{"compound": "AsSbSnZn", "space_group": "R3m", "method": "HSE06 hybrid DFT", "calculated energy band gap [eV]": 0.43}
{"compound": "NbO2", "space_group": "P2_1/c", "system": "(0 1 0) slab, O-terminated, with O and Nb beneath, from the bulk band edges", "method": "HSE06 hybrid DFT", "E_vac − E_VBM [eV]": 5.58}
{"compound": "BiSb5Se6Te3", "space_group": "Cm", "system": "two-dimensional crystal, N = 2 layers", "method": "MACE-MPA-0+D3(BJ) (machine-learned potential)", "energy of cleavage [J m⁻²]": 0.42}
{"compound": "Fm-3m ScAs(100) on P43212 Cu2S(101)", "method": "r2SCAN+rVV10", "minimum atom–atom distance between film and substrate [Å]": 2.33, "interface dipole barrier [eV]": -0.513}